Simulation summary

Compound & Space group & System & Method & Remark & Result & experimental value \\
\hline
monoclinic BiSb3Se4Te2 & Pm, #6 & - & PET-OMat-S+D3(BJ) (machine-learned potential) & - & wavenumber of the lowest-lying optical phonon at the Brillouin zone centre (negative if imaginary) 37.66 1/cm & - \\
triclinic C15H12ClF2N3O3 & P-1, #2 & - & r²SCAN+rVV10 & - & calculated smallest direct band-gap energy Eg,dir 1.76 eV & - \\
Ba(NH3)(BH4)2 & Pnma & - & r²SCAN & - & stiffness coefficient c44 9.2 GPa; stiffness coefficient c55 8.6 GPa; stiffness coefficient c66 9.7 GPa & - \\
GaAl2P2As & I-4m2 & - & PBEsol & - & static dielectric constant 11.7 & - \\
Mg2Cd3S5 & R3m & -0.75% biaxial strain in the (0001) plane & r²SCAN & - & static dielectric constant 7.7 & - \\
triclinic RbK2TiCl6 & P1, #1 & - & HSE06 & - & calculated smallest direct band-gap energy Eg,dir 2.75 eV & - \\
La2Co4Ge3P & P4mm & - & r²SCAN & - & d ln μ/d ln V of the magnetic moment μ 1.22; B 108 GPa & - \\
tetragonal MnPdGa2 & P4/mmm, #123 & - & MACE-MPA-0 (machine-learned potential) & not the ground state & B0 111 GPa & - \\
monoclinic BiSb3S6 & P21/m, #11 & - & r²SCAN and r²SCAN+rVV10 & - & largest ωLO among the polar modes 348 1/cm & - \\
orthorhombic C14H10CdN6Zn & Cccm, #66 & - & r²SCAN+rVV10 & - & shortest C–H bond length 1.08 Å; shortest C–N bond length 1.16 Å; shortest Zn–C bond length 1.99 Å; shortest Cd–N bond length 2.33 Å & - \\
rhombohedral In2Ga3P5 & R3m, #160 & - & HSE06 & - & calculated bandgap energy 1.64 eV & Ga0.6In0.4P (alloy, F-43m): band gap 1.85 eV (approximate, 30-35 nm film made by In ion implantation into GaP(111) and annealing) \\
amorphous 58.6ZnO–25.1HfO2–11.5ZrO2–4.7In2O3 (mol%) & - & - & r²SCAN+rVV10 & a learned potential made the glass & average Born effective charge of Hf 4.83 e; average Born effective charge of In 3.26 e; average Born effective charge of O -2.30 e; average Born effective charge of Zn 2.15 e; average Born effective charge of Zr 4.95 e & - \\
α-CaF2 (110) on a trigonal Rb2PtC2 (10-10) substrate & - & - & r²SCAN+rVV10 & - & ideal work of separation (W_sep) 0.643 J/m2; smallest cross-interface atomic separation 2.62 Å; dipole-induced potential shift at the interface 1.53 eV & - \\
zincblende SiGe & - & C(Si)-V(Si) associate, an ordered alloy & r²SCAN & C_Si–v_Si can rearrange into a lower defect; C_Si(0) can rearrange into a lower defect & complex binding energy for C(Si)^{×} + V(Si)^{•} ⇌ (C(Si)–V(Si))^{•} (positive = bound) 0.10 eV; complex binding energy for C(Si)^{×} + V(Si)′ ⇌ (C(Si)–V(Si))′ (positive = bound) 0.13 eV & - \\
monoclinic La6SbAs2S3 & C2/m, #12 & - & r²SCAN+rVV10 & - & stiffness coefficient c44 75.6 GPa; stiffness coefficient c55 34.0 GPa; stiffness coefficient c66 31.1 GPa; stiffness coefficient c15 21.2 GPa; stiffness coefficient c25 -10.5 GPa; stiffness coefficient c35 -7.5 GPa & - \\
rhombohedral GaAl2C & R-3m, #166 & - & r²SCAN & - & unit-cell edge length a 3.111 Å; c 20.97 Å; density ρ 3.846 g/cm³; mean nearest-neighbour distance 2.168 Å & - \\